{"compound": "Ag1 Cu1 Sb1", "space_group": "#129", "method": "vdW-DF2", "conventional cell volume (Z = 2) [Å³]": 130.9, "volume per atom [Å³]": 21.81}
{"compound": "Ba5In", "space_group": "P4/mmm", "method": "r2SCAN+SOC", "volume of the unit cell (6 atoms) [Å³]": 344.0}